DFT results

Compound  Symmetry  Method  net magnetic moment μ [μB per atom]
Gd4FeO4Se4  C2/m  DFT (r2SCAN)  0.00
CaReB4  Pbam  DFT (r2SCAN)  0.00
BaGdAgSe3  Cmcm  r2SCAN+rVV10  0.00
ZrPtCoZn  I-4m2  hybrid DFT (HSE06)  0.25